| Crystal | Space group | Functional | Result |
|---|---|---|---|
| LaBi2O4At | P4/mmm | r²SCAN | 6p-projected electron count per Bi site in the occupied bands 1.5; centroid of the occupied Bi 6p PDOS (E_VBM = 0) -4.03 eV; 2p-projected electron count per O site in the occupied bands 4.9; centroid of the occupied O 2p PDOS (E_VBM = 0) -2.90 eV; 6p-projected electron count per At site in the occupied bands 5.4; centroid of the occupied At 6p PDOS (E_VBM = 0) -1.59 eV |
| Mg5Ag2Ga12 | C2/m | r²SCAN | 4d-projected electron count per Ag site in the occupied bands 9.7; silver 4d band centre (filled states only, Fermi level at zero) -5.92 eV; 4s-projected electron count per Ga site in the occupied bands 1.3; gallium 4s band centre (filled states only, Fermi level at zero) -6.28 eV; 4p-projected electron count per Ga site in the occupied bands 2.4; gallium 4p band centre (filled states only, Fermi level at zero) -3.63 eV |
| CsAc(SO4)2 | P21/m | r²SCAN | 3p-projected electron count per S site in the occupied bands 1.2; centroid of the occupied S 3p PDOS (E_VBM = 0) -5.91 eV; 2p-projected electron count per O site in the occupied bands 4.8; centroid of the occupied O 2p PDOS (E_VBM = 0) -2.56 eV |
| HfNb2Mo2 | Cmcm | r²SCAN | 5d-projected electron count per Hf site in the occupied bands 3.0; hafnium 5d band centre (filled states only, Fermi level at zero) -1.76 eV; 4d-projected electron count per Nb site in the occupied bands 4.2; niobium 4d band centre (filled states only, Fermi level at zero) -1.87 eV; 4d-projected electron count per Mo site in the occupied bands 5.3; molybdenum 4d band centre (filled states only, Fermi level at zero) -1.79 eV |